Computed values

r²SCAN+rVV10 predicts that Ag2Cr2O7 (space group C2/m) has a volume of the unit cell of 308.2 Å³, a number of atoms in the cell of 22 and a volume per atom of 14.01 Å³.
DFT-PBEsol predicts that monoclinic Cd2Hg2MgZnTe6 (space group C2) (remark: doubtful: it relaxed to a cell whose proportions differ from the given one's by over 8%) has a unit-cell volume of 793.8 Å³ and a number of atoms in the cell of 24.
r²SCAN+rVV10 gives orthorhombic Bi4TeS5 (space group Pmn21) a cell volume of 1081 Å³ and a number of atoms in the cell of 40.
DFT (LDA) gives RbCu3Se2 (space group P-3m1) a conventional cell volume of 147.7 Å³ and a number of atoms in the cell of 6.